Computed values

* Lu2Ni7 (R-3m): DFT-PBE density ρ 10.16 g/cm³, energy above the convex hull of competing phases -4 meV atom⁻¹, cohesive energy 5.03 eV per atom, electronic density of states at the Fermi level N(E_F) 0.96 per eV per atom
* LiPd3Sn2 (P6/mmm): DFT (r2SCAN) formation enthalpy -0.50 eV per atom